DFT results

Within r²SCAN, tetragonal HfCuSiAs (space group No. 129) (partner: Zn(0001), face: (1 1 0)) is found to have a r2SCAN work of adhesion to Zn(0001) of 1.48 J m-2 and a ratio of work of adhesion to work of cohesion for the interface with Zn(0001) (DFT-r2SCAN) of 1.902.

Within r²SCAN, L12 TaCo3 (partner: Zn(0001)) is found to have a r2SCAN work of adhesion to Zn(0001) of 2.51 J m-2, a ratio of work of adhesion to work of cohesion for the interface with Zn(0001) (DFT-r2SCAN) of 3.23 and a γ_int with Zn(0001) (r2SCAN) of 0.47 J m-2.